Compound; Symmetry; Method; Result
Cs2SnSb2; Ibam; r2SCAN+rVV10; "electron DOS effective mass 5.4 m_e; effective DOS Nc (T = 300 K) 3.2e+20 cm⁻³; E_CB2 − E_CB1 0.00 eV; mh* 0.92 m_e; density-of-states mass md* for holes 0.89 m_e; effective density of states at the valence band edge at 300 K 2.1e+19 cm⁻³"
VHSe2; R3m; r2SCAN+rVV10; "electron DOS effective mass 3.1 m_e; effective DOS Nc (T = 300 K) 1.4e+20 cm⁻³; E_CB2 − E_CB1 0.52 eV; mh* 1.4 m_e; density-of-states mass md* for holes 2.7 m_e; effective density of states at the valence band edge at 300 K 1.1e+20 cm⁻³"
PbNi(SeO4)2; R-3; r2SCAN+U; "electron DOS effective mass 0.48 m_e; effective DOS Nc (T = 300 K) 8.2e+18 cm⁻³; splitting between the lowest CB and the next like-spin CB 0.72 eV; energy separation to the opposite-spin conduction band minimum 0.06 eV; mh* 6.1 m_e; density-of-states mass md* for holes 9.0 m_e"
wolframite-type manganese molybdate; P2/c; r2SCAN+U; "electron DOS effective mass 3.5 m_e; effective DOS Nc (T = 300 K) 1.7e+20 cm⁻³; splitting between the lowest CB and the next like-spin CB 0.05 eV; mh* 4.6 m_e; density-of-states mass md* for holes 9.0 m_e; effective density of states at the valence band edge at 300 K 6.8e+20 cm⁻³"
RbK2GdF6; C2/m; r²SCAN; "electron DOS effective mass 0.39 m_e; effective DOS Nc (T = 300 K) 6.1e+18 cm⁻³; splitting between the lowest CB and the next like-spin CB 0.19 eV; energy separation to the opposite-spin conduction band minimum 0.07 eV; mh* 38 m_e; density-of-states mass md* for holes 21 m_e"
α-CoI2; P-3m1; r2SCAN+U+rVV10; "electron DOS effective mass 18 m_e; effective DOS Nc (T = 300 K) 1.9e+21 cm⁻³; splitting between the lowest CB and the next like-spin CB 0.19 eV; mh* 1.6 m_e; density-of-states mass md* for holes 6.8 m_e; effective density of states at the valence band edge at 300 K 4.5e+20 cm⁻³"
AlSe; P63/mmc; r2SCAN+rVV10; "electron DOS effective mass 1.2 m_e; effective DOS Nc (T = 300 K) 3.4e+19 cm⁻³; E_CB2 − E_CB1 0.33 eV; mh* 0.55 m_e; density-of-states mass md* for holes 1.5 m_e; effective density of states at the valence band edge at 300 K 4.6e+19 cm⁻³"
Ag2HgOCl2; Cmc21; r²SCAN; "electron DOS effective mass 0.47 m_e; effective DOS Nc (T = 300 K) 8e+18 cm⁻³; E_CB2 − E_CB1 2.79 eV; mh* 2.2 m_e; density-of-states mass md* for holes 2.3 m_e; effective density of states at the valence band edge at 300 K 9e+19 cm⁻³"
Cs2KAlBi2; Ibam; r2SCAN+rVV10; "electron DOS effective mass 0.13 m_e; effective DOS Nc (T = 300 K) 1.2e+18 cm⁻³; E_CB2 − E_CB1 0.69 eV; mh* 1.2 m_e; density-of-states mass md* for holes 1.7 m_e; effective density of states at the valence band edge at 300 K 5.7e+19 cm⁻³"
NaCe5S8; I-4; r²SCAN; "electron DOS effective mass 10 m_e; effective DOS Nc (T = 300 K) 8.1e+20 cm⁻³; splitting between the lowest CB and the next like-spin CB 0.01 eV; energy separation to the opposite-spin conduction band minimum 0.14 eV; density-of-states mass md* for holes 21 m_e; effective density of states at the valence band edge at 300 K 2.4e+21 cm⁻³"
PbCuAsO4; P-1; r²SCAN; "electron DOS effective mass 0.82 m_e; effective DOS Nc (T = 300 K) 1.9e+19 cm⁻³; E_CB2 − E_CB1 1.02 eV; mh* 12 m_e; density-of-states mass md* for holes 12 m_e; effective density of states at the valence band edge at 300 K 1.1e+21 cm⁻³"
Zn2CoWO6; R3; r2SCAN+U; "electron DOS effective mass 5.0 m_e; effective DOS Nc (T = 300 K) 2.8e+20 cm⁻³; splitting between the lowest CB and the next like-spin CB 0.08 eV; mh* 3.8 m_e; density-of-states mass md* for holes 7.0 m_e; effective density of states at the valence band edge at 300 K 4.6e+20 cm⁻³"
Fr3Sr2F7; I4/mmm; r²SCAN; "electron DOS effective mass 0.44 m_e; effective DOS Nc (T = 300 K) 7.2e+18 cm⁻³; E_CB2 − E_CB1 1.11 eV; mh* 7.8 m_e; density-of-states mass md* for holes 18 m_e; effective density of states at the valence band edge at 300 K 1.8e+21 cm⁻³"
CoPuBr6; C2/m; r2SCAN+U+rVV10; "electron DOS effective mass 16 m_e; effective DOS Nc (T = 300 K) 1.6e+21 cm⁻³; splitting between the lowest CB and the next like-spin CB 0.30 eV; mh* 4.4 m_e; density-of-states mass md* for holes 6.7 m_e; effective density of states at the valence band edge at 300 K 4.4e+20 cm⁻³"
Rb4TeSe; P4/mmm; r2SCAN+rVV10; "electron DOS effective mass 0.33 m_e; effective DOS Nc (T = 300 K) 4.7e+18 cm⁻³; E_CB2 − E_CB1 0.87 eV; mh* 7.4 m_e; density-of-states mass md* for holes 11 m_e; effective density of states at the valence band edge at 300 K 9e+20 cm⁻³"
YRhTeO6; P-31c; r²SCAN; "electron DOS effective mass 12 m_e; effective DOS Nc (T = 300 K) 1.1e+21 cm⁻³; E_CB2 − E_CB1 0.00 eV; mh* 7.1 m_e; density-of-states mass md* for holes 21 m_e; effective density of states at the valence band edge at 300 K 2.4e+21 cm⁻³"
MnGeO4; Cmmm; r2SCAN+U; "electron DOS effective mass 0.55 m_e; effective DOS Nc (T = 300 K) 1e+19 cm⁻³; splitting between the lowest CB and the next like-spin CB 0.95 eV; mh* 1.6 m_e; density-of-states mass md* for holes 1.5 m_e; effective density of states at the valence band edge at 300 K 4.8e+19 cm⁻³"
KAlSnS4; I-4; r2SCAN+rVV10; "electron DOS effective mass 0.86 m_e; effective DOS Nc (T = 300 K) 2e+19 cm⁻³; E_CB2 − E_CB1 1.50 eV; mh* 4.9 m_e; density-of-states mass md* for holes 10 m_e; effective density of states at the valence band edge at 300 K 7.9e+20 cm⁻³"
Rb2NaIrO6; Fm-3m; r²SCAN; "electron DOS effective mass 2.6 m_e; effective DOS Nc (T = 300 K) 1e+20 cm⁻³; E_CB2 − E_CB1 0.56 eV; mh* 4.2 m_e; density-of-states mass md* for holes 13 m_e; effective density of states at the valence band edge at 300 K 1.2e+21 cm⁻³"
Rb2LiNbS4; P-1; r2SCAN+rVV10; "electron DOS effective mass 2.6 m_e; effective DOS Nc (T = 300 K) 1e+20 cm⁻³; E_CB2 − E_CB1 0.02 eV; mh* 2.2 m_e; density-of-states mass md* for holes 2.5 m_e; effective density of states at the valence band edge at 300 K 9.8e+19 cm⁻³"
Sr2InIO6; C2/m; r²SCAN; "electron DOS effective mass 0.44 m_e; effective DOS Nc (T = 300 K) 7.2e+18 cm⁻³; E_CB2 − E_CB1 2.06 eV; mh* 0.91 m_e; density-of-states mass md* for holes 3.3 m_e; effective density of states at the valence band edge at 300 K 1.5e+20 cm⁻³"
Sr6P2NBr3; C2/m; r2SCAN+rVV10; "electron DOS effective mass 1.3 m_e; effective DOS Nc (T = 300 K) 3.7e+19 cm⁻³; E_CB2 − E_CB1 0.40 eV; mh* 4.0 m_e; density-of-states mass md* for holes 6.9 m_e; effective density of states at the valence band edge at 300 K 4.5e+20 cm⁻³"
Ag2VO(P2O7); P21/c; r2SCAN+U; "electron DOS effective mass 9.8 m_e; effective DOS Nc (T = 300 K) 7.7e+20 cm⁻³; splitting between the lowest CB and the next like-spin CB 0.00 eV; energy separation to the opposite-spin conduction band minimum 0.04 eV; mh* 7.9 m_e; density-of-states mass md* for holes 5.0 m_e"
MoOF; P3m1; r2SCAN+U+rVV10; "electron DOS effective mass 11 m_e; effective DOS Nc (T = 300 K) 9.2e+20 cm⁻³; splitting between the lowest CB and the next like-spin CB 0.34 eV; mh* 9.1 m_e; density-of-states mass md* for holes 18 m_e; effective density of states at the valence band edge at 300 K 1.9e+21 cm⁻³"